DFT results

We ran r2SCAN meta-GGA on intermetallic FePd₂Cu₂ (space group C2/m, No. 12) and found that its states at the Fermi level is 0.42 per eV per atom.
When U3TiSb5 (space group P63/mcm) is calculated with r2SCAN+rVV10, the states at the Fermi level is 0.66 per eV per atom.
We ran r2SCAN meta-GGA on intermetallic CaY₂Ga₂ (space group P4/mbm, No. 127) and found that its states at the Fermi level is 0.59 per eV per atom.
We ran r2SCAN meta-GGA on intermetallic In₇GaSn₄ (space group C2/m, No. 12) and found that its states at the Fermi level is 0.48 per eV per atom.
When intermetallic V₅Mn₃ (space group P4/mmm, No. 123) is calculated with r2SCAN meta-GGA, the states at the Fermi level is 0.51 per eV per atom.
When intermetallic La₂CuZn₅ (space group Cmcm, No. 63) is calculated with r2SCAN meta-GGA, the states at the Fermi level is 0.73 per eV per atom.
We ran r2SCAN meta-GGA on intermetallic ZrTi₃ (space group Pmmn, No. 59) and found that its states at the Fermi level is 0.94 per eV per atom.
When Ca2NiRh4B4 (space group Fmmm) is calculated with r2SCAN meta-GGA, the states at the Fermi level is 0.10 per eV per atom.
We ran r2SCAN meta-GGA on Sr2PdRhO6 (space group C2/m) and found that its states at the Fermi level is 0.19 per eV per atom.
When ZnNi₅Se₈ (zinc nickel selenide) (space group F4̄3m, No. 216) is calculated with r2SCAN meta-GGA, the states at the Fermi level is 0.46 per eV per atom.
When Ca2Ni2Ge (space group C2/c) is calculated with r2SCAN meta-GGA, the states at the Fermi level is 0.57 per eV per atom.
When Ca4Au3Ga (space group Pmm2) is calculated with r2SCAN meta-GGA, the states at the Fermi level is 0.64 per eV per atom.
We ran r2SCAN meta-GGA on Ti6Co7 (space group R-3m) and found that its states at the Fermi level is 0.85 per eV per atom.
We ran r2SCAN+rVV10 on TlSn2Cl6 (space group C2/m) and found that its states at the Fermi level is 0.14 per eV per atom.
We ran r2SCAN meta-GGA on intermetallic BaSn₂ (space group Fd3̄m, No. 227) and found that its states at the Fermi level is 0.53 per eV per atom.
We ran r2SCAN meta-GGA on Ni2AuSn4 (space group R-3m) and found that its states at the Fermi level is 0.36 per eV per atom.